r2SCAN+rVV10 predicts that Hg2GeSe4 (I-4) has a DOS-weighted average of E − E_VBM over occupied Se 4p states of -2.42 eV.
DFT (r2SCAN) gives K3NaO9Os2 (P63/mmc) a mass per unit volume of 4.99 g/cc.
HSEsol predicts that Cl8F4H12N3RbSn4 (P1) has a magnetic moment per atom of 0.0 Bohr magnetons per atom.
r2SCAN+rVV10 with HSE06 band edges gives Ir(111) on Al2O3(100) (β-gallia structure) an n-type barrier height of 3.44 eV.
DFT (r2SCAN) predicts that Ca2ZnO3 (Cmc21) has an energy above the ground-state hull of 100 meV/atom, a cohesive energy Ec of 4.95 eV per atom and a mass per unit volume of 3.65 g/cc.
r2SCAN+rVV10 gives Ca2Sn3Bi3 (P-62m) a R(450 nm) of 64 %, a R(550 nm) of 66 %, a R(633 nm) of 60 % and a R(650 nm) of 58 %.
r2SCAN and r2SCAN+rVV10 gives Ag2In2S3Te (C2) (remark: signs depend on the cell's orientation) a r43 of -3.94 pm/V, a r32 of -3.81 pm/V, a r41 of -2.87 pm/V, a r63 of -2.73 pm/V, a r52 of -2.63 pm/V and a r12 of 1.41 pm/V.
DFT (r2SCAN) predicts that HfNZr4 (C2/c) has a C11 of 202 GPa, a C12 of 83.7 GPa, a C13 of 65.5 GPa, a C22 of 199 GPa, a C23 of 96.6 GPa and a C33 of 198 GPa.
DFT (r2SCAN) gives Ag2O4U (I4/mmm) an effective mass of electrons of 0.50 m_e.
DFT (r2SCAN) predicts that Ho2Mg3Ga6Al9 (R-3m) (remark: 4f moments left out) has a magnetic moment per atom of 0.0 Bohr magnetons per atom.
r2SCAN+rVV10 predicts that Cs2Se6U2Zr (C2/m) has a modulus of the U atomic spin moment with SO coupling of 2.36 Bohr magnetons, a modulus of the Zr atomic spin moment with SO coupling of 0.27 Bohr magnetons and a total spin mag. moment incl. SO coupling of 5.78 μB per formula unit.
r2SCAN+rVV10 predicts that SbSeTeTl (R3m) has an electric field gradient Vzz at Se of -2.62 ×10²¹ V/m² and an EFG asymmetry parameter η at the Se site of 0.00.
r2SCAN+rVV10 predicts that AgAlS4Sn (I-4) has a bulk elastic modulus of 38 GPa.
r2SCAN with HSE06 band edges gives an aluminum substitutional on germanium (AlGe) in BaGeO9Si3 (P-6c2) (at the chemical potential limit most favorable to the defect) (remark: further charges may be stable) a formation energy (charge 0, Fermi level at VBM) of 1.27 eV and a formation energy (charge -1, Fermi level at VBM) of 2.97 eV.
DFT (r2SCAN) gives the (0001) CrNbSi surface (P-62m) (Cr3Si2-terminated, with Nb3Si beneath) a work function of 4.4 eV.
DFT (r2SCAN) predicts that FO2V (Cc) (600 K) has a frequency at which the normalised accumulated lattice thermal conductivity for 100 nm crystallites reaches 50% of 125 1/cm and a frequency at which the normalised accumulated lattice thermal conductivity for 100 nm crystallites reaches 90% of 773 1/cm.
DFT-PBEsol gives Al2Pd5U (Fmmm) a unit cell dimension a of 5.836 Å, a b-axis length of 5.837 Å and a lattice parameter c of 14.67 Å.
DFT (r2SCAN) gives Nb4VGe3 (I4/mcm) a magnetic moment per atom of 0.0 Bohr magnetons per atom.
r2SCAN+rVV10 gives Fm-3m Ir(111) on R-3m KNdTe2(0001) (remark: this method failed a lab check: work of separation) a work of separation W_sep of 0.482 J/m2.
DFT (LDA) predicts that Ba2BrClMgS2 (I4mm) (remark: doubtful: it includes the strain energy of another functional's geometry) has an E_f of -2.2 eV per atom.
DFT (r2SCAN) gives the (11-20) MnSb2Sc6 surface (P-62m) (terminated by 2 Sc, with MnSb2 beneath) a work function of 3.3 eV.
DFT (r2SCAN) predicts that the 119Sn Mössbauer spectrum of ScAu2Sn (Cmcm) has a tin isomer shift referenced to SnO2 or CaSnO3 of 2.02 mm/s, a tin quadrupole splitting Δ of 1.00 mm/s, an electric field gradient Vzz at Sn of -11.2 ×10²¹ V/m² and an EFG asymmetry parameter η at the Sn site of 0.68.
DFT (r2SCAN) gives As3O9Sc (Cc) a C11 of 87.2 GPa, a C12 of 32.5 GPa, a C13 of 15.0 GPa, a C22 of 81.2 GPa, a C23 of 25.5 GPa and a C33 of 55.7 GPa.
DFT (r2SCAN) gives LaS6Sc3 (P21/m) a vibrational frequency with the highest IR intensity of 261 1/cm, an IR intensity of the most intense mode of 950 km/mol, a summed IR intensity ΣI_IR of 7390 km/mol and an ωLO,max of 392 1/cm.
DFT (r2SCAN) gives F7FrY2 (Cmmm) a computed minimum direct band gap of 7.43 eV, a bandgap calculated with spin–orbit coupling (SOC) of 7.06 eV and a computed Eg^dir (with SOC) of 7.28 eV.
DFT (r2SCAN) gives Ag5PdSc6 (Cmmm) a small-sphere absorption in water over the 400–700 nm range of 28 μm²/μm³ and a small-sphere absorption in water over the 700–1350 nm range of 9.8 μm²/μm³.
r2SCAN+rVV10 gives S9Sb8 (R-3m) an elastic shear modulus of 19.8 GPa, an E of 49.5 GPa, a Poisson's ratio of 0.25, a mass per unit volume of 4.85 g/cc, an incompressibility K of 26.0 GPa and a universal elastic anisotropy index of 2.7.
r2SCAN+rVV10 gives NbSnTaTe6 (Cm) a DOS near EF (about ±0.4 eV) of 0.485 states/eV per atom, a Hill-averaged shear modulus GH of 18.62 GPa, an isotropic Young's modulus in the Voigt–Reuss–Hill (VRH) scheme of 46.64 GPa, an E_mix (ref. Ta2SnTe6 and Nb2SnTe6, both C2/m) of -0.572 meV/atom and a Hill-averaged Poisson ratio of 0.253.
N12 gives IrSe4V (C2/m) (remark: doubtful: it includes the strain energy of another functional's geometry) an E_f of -0.3 eV per atom.
DFT (r2SCAN) gives monoclinic Ga2S3 (Cc) a vibrational free energy at 50 K of 42 meV/atom, a vibrational free energy at 100 K of 39 meV/atom, a vibrational free energy at 200 K of 24 meV/atom, a vibrational free energy at 298 K of -1 meV/atom, a vibrational free energy at 600 K of -118 meV/atom and a vibrational free energy at 1000 K of -331 meV/atom.
DFT (r2SCAN) gives GaRu4Ti5 (P4/mmm) an Im ε_inter at ħω = 0.5 eV of 56, an Im ε_inter at ħω = 0.75 eV of 45, an Im ε_inter at ħω = 1 eV of 31, an Im ε_inter at ħω = 1.25 eV of 24, an Im ε_inter at ħω = 1.5 eV of 27 and an Im ε_inter at ħω = 2 eV of 33.
MEAM (force field) gives the (10-11) surface of PtCu6 (R-3m) (10.4 Å film) a specific surface energy of 1.2 J/m2.